Computed values

compound; symmetry; case; functional; solution energy of Ti on the Ta site [eV]; solution energy of Ti on the Ta site at saturation [eV]; Ti_Ta defect relaxation volume ΔV_rel [Å3]
hexagonal Ta2N; P-31m, trigonal; dilute-limit Ti incorporation; r²SCAN; -1.29; -0.08; -1.7